Simulation summary

We ran r²SCAN + SOC on free holes in orthorhombic BaYAgSe$_{3}$ (space group Cmcm) and found that its Seebeck coefficient α for a doping density of 1e+18/cm³ at 900 K is 636 μV/K, its Seebeck coefficient α for a doping density of 1e+19/cm³ at 900 K is 440 μV/K, its Seebeck coefficient α for a doping density of 1e+20/cm³ at 900 K is 253 μV/K and its Seebeck coefficient α for a doping density of 1e+21/cm³ at 900 K is 104 μV/K.